{"compound": "AlGaAu₂Ca", "space_group": "#129", "system": "neutral Al vacancy, 30-atom host supercell", "method": "r²SCAN", "mean density of states in a window of roughly ±0.4 eV centred on EF [states/eV per atom]": 0.413}
{"compound": "PtRhIrNb", "space_group": "#47", "method": "r²SCAN", "intrinsic resistivity at 300 K [micro-ohm cm]": 17.5}
{"compound": "YCuP2", "space_group": "I-4m2", "method": "GGA-PBEsol", "min. optical phonon freq. at Γ (imag. as negative) [1/cm]": 57.43, "ab-plane electron-phonon resistivity at 300 K [micro-ohm cm]": 64.45, "ρph(300 K) along c [micro-ohm cm]": 72.48, "electron-phonon interaction constant lambda": 0.685, "electronic mean free path at T = 300 K [nm]": 4.156}
{"compound": "Mo₂TiSr₃O₉", "space_group": "#5", "method": "r2SCAN+U shifted to the HSE06 gap", "theoretical absorption onset energy minus bandgap [eV]": 0.39, "absorption threshold for vertical transitions at α = 10 μm⁻¹ [eV]": 1.66, "maximum theoretical PV efficiency for a 0.5-micrometer-thick absorber (direct absorption only) [%]": 22.1}
{"compound": "AuO", "space_group": "P21/c", "method": "HSE", "theoretical minimum direct band gap [eV]": 1.34}
{"compound": "ScSr₂AsO₆", "space_group": "#225", "method": "r²SCAN", "conduction-band Fröhlich electron–phonon coupling constant": 2.13, "e⁻ polaron binding energy [meV]": 159, "electron-polaron mass m_pol [m_0]": 0.84, "hole polaron coupling constant (Froehlich alpha)": 3.74, "hole polaron binding energy [meV]": 286, "polaronic hole mass [m_0]": 4.6}
{"compound": "La2Mg", "space_group": "I4/mmm", "method": "r²SCAN", "interband imaginary permittivity ε″ at 0.5 eV": 63, "interband imaginary permittivity ε″ at 0.75 eV": 49, "interband imaginary permittivity ε″ at 1 eV": 39, "interband imaginary permittivity ε″ at 1.25 eV": 28, "interband imaginary permittivity ε″ at 1.5 eV": 27, "interband imaginary permittivity ε″ at 2 eV": 22}
{"compound": "Ta3Nb", "space_group": "P4/mmm", "method": "r²SCAN", "electronic density of states N(EF) with SO coupling [per eV per atom]": 1.31, "atomization energy per atom with SOC [eV/atom]": 7.22}